Computed values

crystal; space group; functional; reflectance (450 nm) [%]; reflectance (550 nm) [%]; reflectance (633 nm) [%]; reflectance (650 nm) [%]
ordered BaMg0.5Zn1.5Sn2; P-4m2; r2SCAN meta-GGA; 58; 53; 49; 48
silver palladium selenide (AgPdSe2); R3m; r2SCAN meta-GGA; 51; 48; 47; 48
intermetallic PdCuGa; C2/m; r2SCAN meta-GGA; 46; 57; 61; 62
La6Ga5Al; Immm; r2SCAN meta-GGA; 63; 64; 58; 59
intermetallic ZrRh; Cmcm; r2SCAN meta-GGA; 43; 51; 53; 55
Zr4In2CO; P-3m1; r2SCAN meta-GGA; 52; 55; 51; 52
intermetallic FeCoPt2; P4/mmm; r2SCAN meta-GGA; 64; 62; 61; 61
In2Ag2PdNiZr2; P-4m2; r2SCAN meta-GGA; 44; 42; 43; 44
yttrium rhodium gallium germanide (Y2Rh4GaGe3); P-4m2; r2SCAN meta-GGA; 46; 49; 53; 53
intermetallic Zr3Mn2Al; P4/mmm; r2SCAN meta-GGA; 51; 60; 61; 62
strontium magnesium platinum germanide (SrMg2Pt4Ge4); I-42m; r2SCAN meta-GGA; 42; 49; 49; 49
Pu3Al; Pm-3m; r2SCAN meta-GGA; 60; 58; 62; 63
titanium manganese iron germanide (TiMnFeGe); F-43m; r2SCAN meta-GGA; 49; 54; 56; 56
titanium tantalum tin carbide (Ti3TaSn2C2); P3m1; r2SCAN meta-GGA; 47; 45; 45; 47
intermetallic ScHf2Ag; Pmma; r2SCAN meta-GGA; 52; 54; 54; 54
Dy3Zn11; Immm; r2SCAN meta-GGA; 58; 55; 63; 64